First-principles data

[DFT (r2SCAN)] Ca6Au5Sb (Immm): 400–700 nm absorption cross section per volume of a sphere in water in the small-particle limit = 30 μm²/μm³, 700–1350 nm absorption cross section per volume of a sphere in water in the small-particle limit = 7.4 μm²/μm³
[DFT (r2SCAN)] ScMgZr (P4/nmm): 400–700 nm absorption cross section per volume of a sphere in water in the small-particle limit = 17 μm²/μm³, 700–1350 nm absorption cross section per volume of a sphere in water in the small-particle limit = 4.3 μm²/μm³
[DFT (r2SCAN)] Cu9ZnAl2 (P4/mmm): 400–700 nm absorption cross section per volume of a sphere in water in the small-particle limit = 26 μm²/μm³, 700–1350 nm absorption cross section per volume of a sphere in water in the small-particle limit = 0.81 μm²/μm³
[DFT (r2SCAN)] Ti4Fe3Co2 (P-3m1): 400–700 nm absorption cross section per volume of a sphere in water in the small-particle limit = 10 μm²/μm³, 700–1350 nm absorption cross section per volume of a sphere in water in the small-particle limit = 4.4 μm²/μm³
[DFT (r2SCAN)] La2Pt5Ga3 (Ibam): 400–700 nm absorption cross section per volume of a sphere in water in the small-particle limit = 19 μm²/μm³, 700–1350 nm absorption cross section per volume of a sphere in water in the small-particle limit = 5.4 μm²/μm³
[DFT (r2SCAN)] Rb2Au3 (Immm): 400–700 nm absorption cross section per volume of a sphere in water in the small-particle limit = 23 μm²/μm³, 700–1350 nm absorption cross section per volume of a sphere in water in the small-particle limit = 8.7 μm²/μm³
[DFT (r2SCAN)] CaPtIn5 (P4/mmm): 400–700 nm absorption cross section per volume of a sphere in water in the small-particle limit = 15 μm²/μm³, 700–1350 nm absorption cross section per volume of a sphere in water in the small-particle limit = 3.6 μm²/μm³
[DFT (r2SCAN)] AuGeSiP3 (Cm): 400–700 nm absorption cross section per volume of a sphere in water in the small-particle limit = 6.0 μm²/μm³, 700–1350 nm absorption cross section per volume of a sphere in water in the small-particle limit = 1.4 μm²/μm³
[DFT (r2SCAN)] MoGa12Al6 (R-3): 400–700 nm absorption cross section per volume of a sphere in water in the small-particle limit = 7.9 μm²/μm³, 700–1350 nm absorption cross section per volume of a sphere in water in the small-particle limit = 2.6 μm²/μm³
[DFT (r2SCAN)] LaPdSi3 (I4mm): 400–700 nm absorption cross section per volume of a sphere in water in the small-particle limit = 12 μm²/μm³, 700–1350 nm absorption cross section per volume of a sphere in water in the small-particle limit = 4.9 μm²/μm³
[DFT (r2SCAN)] Zr2TiAg (P4/mmm): 400–700 nm absorption cross section per volume of a sphere in water in the small-particle limit = 15 μm²/μm³, 700–1350 nm absorption cross section per volume of a sphere in water in the small-particle limit = 2.9 μm²/μm³
[DFT (r2SCAN)] Rh4Sn3Si (Pm): 400–700 nm absorption cross section per volume of a sphere in water in the small-particle limit = 17 μm²/μm³, 700–1350 nm absorption cross section per volume of a sphere in water in the small-particle limit = 4.8 μm²/μm³
[DFT (r2SCAN)] Y4Ga12Sn (Im-3m): 400–700 nm absorption cross section per volume of a sphere in water in the small-particle limit = 10 μm²/μm³, 700–1350 nm absorption cross section per volume of a sphere in water in the small-particle limit = 2.7 μm²/μm³
[DFT (r2SCAN)] Mg6Ir5Zn (Cmmm): 400–700 nm absorption cross section per volume of a sphere in water in the small-particle limit = 22 μm²/μm³, 700–1350 nm absorption cross section per volume of a sphere in water in the small-particle limit = 4.0 μm²/μm³
[DFT (r2SCAN)] Sc2InSi (Amm2): 400–700 nm absorption cross section per volume of a sphere in water in the small-particle limit = 16 μm²/μm³, 700–1350 nm absorption cross section per volume of a sphere in water in the small-particle limit = 7.9 μm²/μm³
[r2SCAN+rVV10] Sr2Sb2Te (I4/mmm): 400–700 nm absorption cross section per volume of a sphere in water in the small-particle limit = 30 μm²/μm³, 700–1350 nm absorption cross section per volume of a sphere in water in the small-particle limit = 2.3 μm²/μm³
[DFT (r2SCAN)] Mg6AgIn (P-6m2): 400–700 nm absorption cross section per volume of a sphere in water in the small-particle limit = 7.0 μm²/μm³, 700–1350 nm absorption cross section per volume of a sphere in water in the small-particle limit = 2.0 μm²/μm³
[DFT (r2SCAN)] YAgGa (Imm2): 400–700 nm absorption cross section per volume of a sphere in water in the small-particle limit = 20 μm²/μm³, 700–1350 nm absorption cross section per volume of a sphere in water in the small-particle limit = 4.9 μm²/μm³
[DFT (r2SCAN)] CaYPd5Si2 (P4/mmm): 400–700 nm absorption cross section per volume of a sphere in water in the small-particle limit = 23 μm²/μm³, 700–1350 nm absorption cross section per volume of a sphere in water in the small-particle limit = 5.0 μm²/μm³
[DFT (r2SCAN)] Th2RuIr3Si4 (P-4m2): 400–700 nm absorption cross section per volume of a sphere in water in the small-particle limit = 12 μm²/μm³, 700–1350 nm absorption cross section per volume of a sphere in water in the small-particle limit = 6.4 μm²/μm³
[DFT (r2SCAN)] BaSc2Pt9 (R-3m): 400–700 nm absorption cross section per volume of a sphere in water in the small-particle limit = 13 μm²/μm³, 700–1350 nm absorption cross section per volume of a sphere in water in the small-particle limit = 3.7 μm²/μm³
[r2SCAN+rVV10] ZnSn2Bi (R3m): 400–700 nm absorption cross section per volume of a sphere in water in the small-particle limit = 8.5 μm²/μm³, 700–1350 nm absorption cross section per volume of a sphere in water in the small-particle limit = 2.2 μm²/μm³
[DFT (r2SCAN)] Ti4PdCu (P4/mmm): 400–700 nm absorption cross section per volume of a sphere in water in the small-particle limit = 15 μm²/μm³, 700–1350 nm absorption cross section per volume of a sphere in water in the small-particle limit = 3.9 μm²/μm³
[DFT (r2SCAN)] Sc2MnAg (P4/mmm): 400–700 nm absorption cross section per volume of a sphere in water in the small-particle limit = 25 μm²/μm³, 700–1350 nm absorption cross section per volume of a sphere in water in the small-particle limit = 9.5 μm²/μm³
[DFT (r2SCAN)] Ca2HfZrP4 (P2/m): 400–700 nm absorption cross section per volume of a sphere in water in the small-particle limit = 17 μm²/μm³, 700–1350 nm absorption cross section per volume of a sphere in water in the small-particle limit = 3.8 μm²/μm³
[DFT (r2SCAN)] Nb3Mo4Cr (P4/mmm): 400–700 nm absorption cross section per volume of a sphere in water in the small-particle limit = 11 μm²/μm³, 700–1350 nm absorption cross section per volume of a sphere in water in the small-particle limit = 3.5 μm²/μm³
[DFT (r2SCAN)] Y2Pt3Al4Si (P-4m2): 400–700 nm absorption cross section per volume of a sphere in water in the small-particle limit = 20 μm²/μm³, 700–1350 nm absorption cross section per volume of a sphere in water in the small-particle limit = 5.6 μm²/μm³
[DFT (r2SCAN)] Mg2WRh5B2 (P4/mbm): 400–700 nm absorption cross section per volume of a sphere in water in the small-particle limit = 12 μm²/μm³, 700–1350 nm absorption cross section per volume of a sphere in water in the small-particle limit = 5.6 μm²/μm³
[DFT (r2SCAN)] Mg3ZnSn3 (Cmmm): 400–700 nm absorption cross section per volume of a sphere in water in the small-particle limit = 14 μm²/μm³, 700–1350 nm absorption cross section per volume of a sphere in water in the small-particle limit = 2.0 μm²/μm³
[DFT (r2SCAN)] Ni7Ge (P-6m2): 400–700 nm absorption cross section per volume of a sphere in water in the small-particle limit = 16 μm²/μm³, 700–1350 nm absorption cross section per volume of a sphere in water in the small-particle limit = 3.9 μm²/μm³
[DFT (r2SCAN)] Co2RuGa4 (I4/mmm): 400–700 nm absorption cross section per volume of a sphere in water in the small-particle limit = 26 μm²/μm³, 700–1350 nm absorption cross section per volume of a sphere in water in the small-particle limit = 5.2 μm²/μm³
[DFT (r2SCAN)] Ca2Au2In (Immm): 400–700 nm absorption cross section per volume of a sphere in water in the small-particle limit = 34 μm²/μm³, 700–1350 nm absorption cross section per volume of a sphere in water in the small-particle limit = 4.2 μm²/μm³